Calculated properties

Calculations on FeCaO2Cl (C2/m) with hybrid DFT (HSE06) (remark: other calculations of this phase find no net moment) yield a magnetic moment of 5.00 μB per formula unit.

Calculations on Au4MnTi (C2/m) with optPBE-vdW (remark: another spin order may be lower) yield a total spin moment of 4.39 μB/formula unit.

With r2SCAN+U, we obtain for U2NaCl6 (P-3) (remark: the magnetic order is undecided) a magnetic moment of 7.00 μB per formula unit.

Calculations on CsTlCl3 (Fm-3m) with DFT (r2SCAN) yield a magnetic moment of 0.00 μB/formula unit.

Calculations on RuTeS (P2_13) with r2SCAN+rVV10 yield a magnetic moment of 0.00 μB/formula unit.

With DFT (r2SCAN), we obtain for Ac2BaSi2O8 (R-3) a total spin moment per formula unit of 0.00 μB.

Calculations on ScS (scandium monosulphide) (P6_3/mmc) with DFT (r2SCAN) yield a total magnetic moment per formula unit of 0.00 μB.

Calculations on Os2O5Cl2 (I4/mmm) with DFT (r2SCAN) yield a M_tot per f.u. of 0.37 μ_B.